Simulation summary

## RhPt$_3$ (space group Pm-3m)
r²SCAN results
E$_{hull}$: 10 meV atom⁻¹
cohesive energy (E$_{coh}$): 5.64 eV atom⁻¹
total density of states (TDOS) at E$_F$: 1.39 per eV per atom
bare Sommerfeld coefficient: 13.08 mJ/(mol K²)
volumetric mass density: 19.08 g/cm³
spin-orbit-corrected formation energy per atom: -0.023 eV atom⁻¹

## Y$_5$Co$_5$Al (space group Cmcm)
r²SCAN results
E$_{hull}$: 17 meV atom⁻¹
cohesive energy (E$_{coh}$): 4.52 eV atom⁻¹
total density of states (TDOS) at E$_F$: 0.70 per eV per atom
bare Sommerfeld coefficient: 18.0 mJ/(mol K²)
volumetric mass density: 5.79 g/cm³

## EuV$_2$O$_2$F$_8$ (space group P-1)
r2SCAN+rVV10 results
E$_{hull}$: 0.0 meV atom⁻¹
cohesive energy (E$_{coh}$): 5.24 eV atom⁻¹
total density of states (TDOS) at E$_F$: 0.67 per eV per atom
bare Sommerfeld coefficient: 20.5 mJ/(mol K²)
volumetric mass density: 4.43 g/cm³

## LaCoRuGa$_2$ (space group I-4m2)
r²SCAN results
E$_{hull}$: 112 meV atom⁻¹
cohesive energy (E$_{coh}$): 4.53 eV atom⁻¹
total density of states (TDOS) at E$_F$: 0.32 per eV per atom
bare Sommerfeld coefficient: 3.70 mJ/(mol K²)
volumetric mass density: 8.01 g/cm³

## NiTiVS$_4$ (space group Imma)
r²SCAN results
E$_{hull}$: 11 meV atom⁻¹
cohesive energy (E$_{coh}$): 4.87 eV atom⁻¹
total density of states (TDOS) at E$_F$: 0.33 per eV per atom
bare Sommerfeld coefficient: 5.53 mJ/(mol K²)
volumetric mass density: 3.97 g/cm³

## CdPaI$_2$F$_6$ (space group Cmmm)
r2SCAN+rVV10 results
E$_{hull}$: 82 meV atom⁻¹
cohesive energy (E$_{coh}$): 4.47 eV atom⁻¹
total density of states (TDOS) at E$_F$: 0.05 per eV per atom
bare Sommerfeld coefficient: 1.3 mJ/(mol K²)
volumetric mass density: 5.16 g/cm³
spin-orbit-corrected formation energy per atom: -2.841 eV atom⁻¹

## MgTiNi$_{14}$ (space group P4/mmm)
r²SCAN results
E$_{hull}$: 51 meV atom⁻¹
cohesive energy (E$_{coh}$): 4.57 eV atom⁻¹
total density of states (TDOS) at E$_F$: 1.01 per eV per atom
bare Sommerfeld coefficient: 37.9 mJ/(mol K²)
volumetric mass density: 8.39 g/cm³

## Rh$_3$Cu (space group C2/m)
r²SCAN results
E$_{hull}$: 36 meV atom⁻¹
cohesive energy (E$_{coh}$): 5.02 eV atom⁻¹
total density of states (TDOS) at E$_F$: 0.92 per eV per atom
bare Sommerfeld coefficient: 8.64 mJ/(mol K²)
volumetric mass density: 11.64 g/cm³

## ScHfCu2Al4 (space group Amm2)
r²SCAN results
E$_{hull}$: 45 meV atom⁻¹
cohesive energy (E$_{coh}$): 4.49 eV atom⁻¹
total density of states (TDOS) at E$_F$: 0.49 per eV per atom
bare Sommerfeld coefficient: 9.20 mJ/(mol K²)
volumetric mass density: 5.93 g/cm³
spin-orbit-corrected formation energy per atom: -0.422 eV atom⁻¹

## FeCu$_4$Au$_5$ (space group P4/mmm)
r²SCAN results
E$_{hull}$: 28 meV atom⁻¹
cohesive energy (E$_{coh}$): 3.75 eV atom⁻¹
total density of states (TDOS) at E$_F$: 0.36 per eV per atom
bare Sommerfeld coefficient: 8.5 mJ/(mol K²)
volumetric mass density: 14.68 g/cm³
spin-orbit-corrected formation energy per atom: -0.035 eV atom⁻¹

## CuIn$_2$Se$_4$ (space group I-4)
r2SCAN+rVV10 results
E$_{hull}$: 52 meV atom⁻¹
cohesive energy (E$_{coh}$): 3.39 eV atom⁻¹
total density of states (TDOS) at E$_F$: 0.68 per eV per atom
bare Sommerfeld coefficient: 11.20 mJ/(mol K²)
volumetric mass density: 5.61 g/cm³

## MoNi$_6$Zn (space group Pmm2)
r²SCAN results
E$_{hull}$: 55 meV atom⁻¹
cohesive energy (E$_{coh}$): 4.43 eV atom⁻¹
total density of states (TDOS) at E$_F$: 0.74 per eV per atom
bare Sommerfeld coefficient: 13.92 mJ/(mol K²)
volumetric mass density: 9.46 g/cm³